Calculated properties

With r²SCAN + SOC, we obtain for L12 YAl3 (remark: The undoped crystal's own electrons and holes change the coefficient by 10 μV/K or more up to 10²¹ per cm³ at 300 K, up to 10²¹ at 600 K and up to 10²¹ at 900 K, and the second set's often at heavier doping and lower temperature too. Those values, of which some even have their sign reversed, hang on the overlap, and on giving electrons and holes the same relaxation time. r2SCAN can close a real gap. HSE06 gives these bands no gap) a thermopower of the undoped material at 300 K assuming DOS-proportional scattering of 0 μV/K, a thermopower of the undoped material at 600 K assuming DOS-proportional scattering of 0 μV/K and a thermopower of the undoped material at 900 K assuming DOS-proportional scattering of -1 μV/K. Calculations on monoclinic RbCu3S2 (rubidium copper sulfide) in C2/m with r²SCAN + SOC (remark: The undoped crystal's own electrons and holes change the coefficient by 10 μV/K or more up to 10¹⁹ per cm³ at 900 K, and the second set's often at heavier doping and lower temperature too. Those values hang on the gap, and on giving electrons and holes the same relaxation time. r2SCAN usually makes a gap too narrow. HSE06 gives these bands a gap of 1.54 eV) yield a thermopower of the undoped material at 600 K assuming DOS-proportional scattering of -642 μV/K and a thermopower of the undoped material at 900 K assuming DOS-proportional scattering of -428 μV/K. With HSE06 + SOC, we obtain for SrMg5Sb4 in P-3m1 a thermopower of the undoped material at 600 K assuming DOS-proportional scattering of 302 μV/K and a thermopower of the undoped material at 900 K assuming DOS-proportional scattering of 97 μV/K. Calculations on half-Heusler TaFeSb in F-43m with r²SCAN + SOC (remark: The undoped crystal's own electrons and holes change the coefficient by 10 μV/K or more up to 10¹⁸ per cm³ at 900 K, and the second set's often at heavier doping and lower temperature too. Those values hang on the gap, and on giving electrons and holes the same relaxation time. HSE06 gives these bands a gap of 1.57 eV) yield a thermopower of the undoped material at 600 K assuming DOS-proportional scattering of -822 μV/K and a thermopower of the undoped material at 900 K assuming DOS-proportional scattering of -543 μV/K. Calculations on tetragonal Sr4BiSbO in I4mm with HSE06 + SOC yield a thermopower of the undoped material at 600 K assuming DOS-proportional scattering of -467 μV/K and a thermopower of the undoped material at 900 K assuming DOS-proportional scattering of -347 μV/K. With r²SCAN + SOC, we obtain for orthorhombic La2Te2S in Cmc2_1 a thermopower of the undoped material at 900 K assuming DOS-proportional scattering of -743 μV/K. With r²SCAN + SOC, we obtain for hexagonal DyRh3Si2 (dysprosium rhodium silicide) in P6/mmm (remark: The undoped crystal's own electrons and holes change the coefficient by 10 μV/K or more up to 10²¹ per cm³ at 300 K, up to 10²¹ at 600 K and up to 10²¹ at 900 K, and the second set's often at heavier doping and lower temperature too. Those values, of which some even have their sign reversed, hang on the overlap, and on giving electrons and holes the same relaxation time) a thermopower of the undoped material at 300 K assuming DOS-proportional scattering of -2 μV/K, a thermopower of the undoped material at 600 K assuming DOS-proportional scattering of -4 μV/K and a thermopower of the undoped material at 900 K assuming DOS-proportional scattering of -8 μV/K. With r²SCAN+U + SOC, we obtain for orthorhombic La4NiO8 (lanthanum nickel oxide) in Cmmm (remark: The undoped crystal's own electrons and holes change the coefficient by 10 μV/K or more up to 10¹⁹ per cm³ at 900 K, and the second set's often at heavier doping and lower temperature too. Those values hang on the gap, and on giving electrons and holes the same relaxation time. HSE06 gives these bands a gap of 2.18 eV) a thermopower of the undoped material at 600 K assuming DOS-proportional scattering of -332 μV/K and a thermopower of the undoped material at 900 K assuming DOS-proportional scattering of -87 μV/K. With r²SCAN + SOC, we obtain for Ta2NiSe7 in C2/m (remark: The undoped crystal's own electrons and holes change the coefficient by 10 μV/K or more up to 10²⁰ per cm³ at 300 K, up to 10²¹ at 600 K and up to 10²¹ at 900 K, and the second set's often at heavier doping and lower temperature too. Those values, of which some even have their sign reversed, hang on the overlap, and on giving electrons and holes the same relaxation time. r2SCAN can close a real gap. HSE06 gives these bands no gap) a thermopower of the undoped material at 300 K assuming DOS-proportional scattering of -13 μV/K, a thermopower of the undoped material at 600 K assuming DOS-proportional scattering of -29 μV/K and a thermopower of the undoped material at 900 K assuming DOS-proportional scattering of -37 μV/K. With HSE06 + SOC, we obtain for rhombohedral KPt2Se3 (potassium platinum selenide) in R-3m a thermopower of the undoped material at 900 K assuming DOS-proportional scattering of -781 μV/K. With r²SCAN + SOC, we obtain for CdTe in P6422 (remark: The undoped crystal's own electrons and holes change the coefficient by 10 μV/K or more up to 10¹⁹ per cm³ at 900 K, and the second set's often at heavier doping and lower temperature too. Those values hang on the gap, and on giving electrons and holes the same relaxation time. r2SCAN usually makes a gap too narrow. HSE06 gives these bands a gap of 0.81 eV) a thermopower of the undoped material at 300 K assuming DOS-proportional scattering of -943 μV/K, a thermopower of the undoped material at 600 K assuming DOS-proportional scattering of -466 μV/K and a thermopower of the undoped material at 900 K assuming DOS-proportional scattering of -306 μV/K. Calculations on cubic Ba2PdTiO6 (barium palladium titanium oxide) in Fm-3m with r²SCAN + SOC (remark: The undoped crystal's own electrons and holes change the coefficient by 10 μV/K or more up to 10¹⁹ per cm³ at 600 K and up to 10²⁰ at 900 K, and the second set's often at heavier doping and lower temperature too. Those values, of which some even have their sign reversed, hang on the gap, and on giving electrons and holes the same relaxation time. r2SCAN usually makes a gap too narrow. HSE06 gives these bands a gap of 2.05 eV) yield a thermopower of the undoped material at 600 K assuming DOS-proportional scattering of -752 μV/K and a thermopower of the undoped material at 900 K assuming DOS-proportional scattering of -515 μV/K. Calculations on pseudocubic Si3P4 in P-43m with r²SCAN + SOC (remark: The undoped crystal's own electrons and holes change the coefficient by 10 μV/K or more up to 10¹⁸ per cm³ at 600 K and up to 10¹⁹ at 900 K, and the second set's often at heavier doping and lower temperature too. Those values hang on the gap, and on giving electrons and holes the same relaxation time. r2SCAN usually makes a gap too narrow. HSE06 gives these bands a gap of 1.02 eV) yield a thermopower of the undoped material at 300 K assuming DOS-proportional scattering of -280 μV/K, a thermopower of the undoped material at 600 K assuming DOS-proportional scattering of -346 μV/K and a thermopower of the undoped material at 900 K assuming DOS-proportional scattering of -277 μV/K. With r²SCAN + SOC, we obtain for trigonal ordered Hg0.8Cd0.2S in P3m1 (remark: The undoped crystal's own electrons and holes change the coefficient by 10 μV/K or more up to 10¹⁹ per cm³ at 300 K, up to 10²⁰ at 600 K and up to 10²⁰ at 900 K, and the second set's often at heavier doping and lower temperature too. Those values, of which some even have their sign reversed, hang on the gap, and on giving electrons and holes the same relaxation time. r2SCAN usually makes a gap too narrow) a thermopower of the undoped material at 300 K assuming DOS-proportional scattering of -84 μV/K, a thermopower of the undoped material at 600 K assuming DOS-proportional scattering of -51 μV/K and a thermopower of the undoped material at 900 K assuming DOS-proportional scattering of -40 μV/K. With r²SCAN + SOC, we obtain for Ba2TiSe3S in Immm (remark: The undoped crystal's own electrons and holes change the coefficient by 10 μV/K or more up to 10²⁰ per cm³ at 300 K, up to 10²⁰ at 600 K and up to 10²¹ at 900 K, and the second set's often at heavier doping and lower temperature too. Those values, of which some even have their sign reversed, hang on the gap, and on giving electrons and holes the same relaxation time. r2SCAN usually makes a gap too narrow. HSE06 gives these bands a gap of 0.36 eV) a thermopower of the undoped material at 300 K assuming DOS-proportional scattering of -119 μV/K, a thermopower of the undoped material at 600 K assuming DOS-proportional scattering of -97 μV/K and a thermopower of the undoped material at 900 K assuming DOS-proportional scattering of -85 μV/K. With HSE06 + SOC, we obtain for trigonal Cs2PtC2 (cesium platinum carbide) in P-3m1 a thermopower of the undoped material at 900 K assuming DOS-proportional scattering of -539 μV/K. Calculations on orthorhombic SrIn intermetallic in Fdd2 with HSE06 + SOC yield a thermopower of the undoped material at 300 K assuming DOS-proportional scattering of -31 μV/K, a thermopower of the undoped material at 600 K assuming DOS-proportional scattering of -57 μV/K and a thermopower of the undoped material at 900 K assuming DOS-proportional scattering of -64 μV/K. With HSE06, we obtain for cubic SmN (samarium nitride) in Fm-3m a thermopower of the undoped material at 600 K assuming DOS-proportional scattering of -472 μV/K and a thermopower of the undoped material at 900 K assuming DOS-proportional scattering of -346 μV/K. Calculations on orthorhombic MgTa2S4 (magnesium tantalum sulfide) in Imm2 with HSE06 + SOC yield a thermopower of the undoped material at 300 K assuming DOS-proportional scattering of 251 μV/K, a thermopower of the undoped material at 600 K assuming DOS-proportional scattering of 219 μV/K and a thermopower of the undoped material at 900 K assuming DOS-proportional scattering of 180 μV/K. Calculations on tetragonal Sr2Ca2BiSbO in I4mm with HSE06 + SOC yield a thermopower of the undoped material at 600 K assuming DOS-proportional scattering of -400 μV/K and a thermopower of the undoped material at 900 K assuming DOS-proportional scattering of -295 μV/K. Calculations on tetragonal Hg3BeSe4 (mercury beryllium selenide) in I-42m with r²SCAN + SOC (remark: The undoped crystal's own electrons and holes change the coefficient by 10 μV/K or more up to 10¹⁹ per cm³ at 600 K and up to 10¹⁹ at 900 K, and the second set's often at heavier doping and lower temperature too. Those values, of which some even have their sign reversed, hang on the gap, and on giving electrons and holes the same relaxation time. r2SCAN usually makes a gap too narrow. HSE06 gives these bands a gap of 0.71 eV) yield a thermopower of the undoped material at 300 K assuming DOS-proportional scattering of -378 μV/K, a thermopower of the undoped material at 600 K assuming DOS-proportional scattering of -173 μV/K and a thermopower of the undoped material at 900 K assuming DOS-proportional scattering of -113 μV/K. Calculations on tetragonal BaRh2Ge2 (barium rhodium germanide) in I4/mmm with r²SCAN + SOC (remark: The undoped crystal's own electrons and holes change the coefficient by 10 μV/K or more up to 10²¹ per cm³ at 300 K, up to 10²¹ at 600 K and up to 10²¹ at 900 K, and the second set's often at heavier doping and lower temperature too. Those values, of which some even have their sign reversed, hang on the overlap, and on giving electrons and holes the same relaxation time. HSE06 gives these bands no gap) yield a thermopower of the undoped material at 300 K assuming DOS-proportional scattering of 2 μV/K, a thermopower of the undoped material at 600 K assuming DOS-proportional scattering of 5 μV/K and a thermopower of the undoped material at 900 K assuming DOS-proportional scattering of 8 μV/K. Calculations on monoclinic OsSbSe in P2_1/c with HSE06 + SOC yield a thermopower of the undoped material at 900 K assuming DOS-proportional scattering of 405 μV/K. Calculations on monoclinic LaBi5O9 (lanthanum bismuth oxide) in Cm with r²SCAN + SOC yield a thermopower of the undoped material at 900 K assuming DOS-proportional scattering of -721 μV/K. Calculations on AgZn2InTe4 in I-42m with r²SCAN + SOC (remark: The undoped crystal's own electrons and holes change the coefficient by 10 μV/K or more up to 10¹⁸ per cm³ at 900 K, and the second set's often at heavier doping and lower temperature too. Those values hang on the gap, and on giving electrons and holes the same relaxation time. r2SCAN usually makes a gap too narrow. HSE06 gives these bands a gap of 1.28 eV) yield a thermopower of the undoped material at 600 K assuming DOS-proportional scattering of -738 μV/K and a thermopower of the undoped material at 900 K assuming DOS-proportional scattering of -491 μV/K. Calculations on trigonal Na2PdC2 (sodium palladium carbide) in P-3m1 with r²SCAN + SOC (remark: The undoped crystal's own electrons and holes change the coefficient by 10 μV/K or more up to 10¹⁹ per cm³ at 900 K, and the second set's often at heavier doping and lower temperature too. Those values hang on the gap, and on giving electrons and holes the same relaxation time. r2SCAN usually makes a gap too narrow. HSE06 gives these bands a gap of 1.49 eV) yield a thermopower of the undoped material at 600 K assuming DOS-proportional scattering of -794 μV/K and a thermopower of the undoped material at 900 K assuming DOS-proportional scattering of -538 μV/K.